First-principles data

LiInZrS₄ (Imma) by r2SCAN => distance to the next valence band 0.00 eV
Rb₃Bi₂InS₆ (C2/m) by r2SCAN+rVV10 => distance to the next valence band 0.13 eV
AgBi₂TaO₆ (P2₁/c) by r2SCAN => distance to the next valence band 0.00 eV
CaZn2Si2O7·H2O (Aea2) by r2SCAN => distance to the next valence band 0.00 eV
C₁₂H₁₀N₂O (Pc) by r2SCAN+rVV10 => distance to the next valence band 0.00 eV
beta-boron suboxide by r2SCAN => distance to the next valence band 0.00 eV
BaAgInSe₃ (P2₁/m) by r2SCAN+rVV10 => distance to the next valence band 0.31 eV
C7H12O10PbS (P-1) by r2SCAN+rVV10 => distance to the next valence band 0.14 eV